First-principles data

Calculations on IrSi₃ (P6₃mc) with SCAN yield a magnetic moment of 0.00 μB per formula unit.
Calculations on LaF (P6₃/mmc) with r2SCAN yield a magnetic moment of 0.00 μB per formula unit.
Calculations on Bi₁₃O₂₀ (P23) with r2SCAN yield a magnetic moment of 0.00 μB per formula unit.
Calculations on Ba₂CoSbO₆ (I4/mmm) with r2SCAN yield a magnetic moment of 0.00 μB per formula unit.